DFT results

EuTcB4 in Cmmm by DFT-r2SCAN -> unit cell volume (Z = 4) 255.4 Å³, volume per atom 10.64 Å³
TaO (tantalum oxide) in I-4m2 by DFT-PBEsol -> unit cell volume 50.13 Å³, number of formula units Z 2